DFT results

* rhombohedral BiAlO₃ in R3c: DFT (PBEsol) cell volume V (hexagonal axes, Z = 6) 330.0 Å³
* Hf2PtCu in P21/m: DFT (r2SCAN) cell volume V 142.0 Å³, number of atoms in the cell 8
* monoclinic MgHg₃ZnTe₅ in Cm: SevenNet-l3i5 (machine-learned potential) cell volume V 698.4 Å³, number of atoms in the cell 20
* hexagonal Hf₆PtAs₂ in P6̄: DFT (r2SCAN) volume of the unit cell (9 atoms) 174.9 Å³, volume per atom 19.43 Å³
* trigonal InSbTeO₆ in P312: DFT (PBEsol) unit cell volume 144.0 Å³, number of formula units Z 1
* FeTa3N6 in C2/m: r2SCAN+rVV10 volume of the conventional unit cell 1960 Å³, number of formula units Z 16
* cubic Cu₂HfIn in Fm3̄m: DFT (r2SCAN) unit-cell volume 256.0 Å³, number of formula units Z 4
* orthorhombic Nb₃Rh₂Cu₂Al in Pmm2: DFT (r2SCAN) cell volume 120.6 Å³, number of atoms in the cell 8